Simulation summary

Crystal & Symmetry & Method & Result \\
\hline
CuMnO2 & C2/m & optB86b-vdW & formation energy from the elements -1.34 eV per atom \\
YZn4 & I4/mmm & r2SCAN & Bader partial charge averaged over Y sites 1.71 e; Bader partial charge averaged over Zn sites -0.43 e \\
CoMnSeO6 & C2/c & r²SCAN+U & hole effective mass at 2° from the c axis 2.2 m_0; hole effective mass along the b axis 3.5 m_0; effective mass of holes at 2° to the bc-plane normal 6.1 m_0 \\
Ba2SrInO & P4/mmm & r²SCAN+rVV10 & Ba 5p PDOS per atom integrated over occupied states 5.9; occupied Ba 5p band center relative to the Fermi level -13.91 eV; In 5s PDOS per atom integrated over occupied states 1.6; occupied In 5s band center relative to the Fermi level -4.83 eV; In 5p PDOS per atom integrated over occupied states 3.3; occupied In 5p band center relative to the Fermi level -0.72 eV \\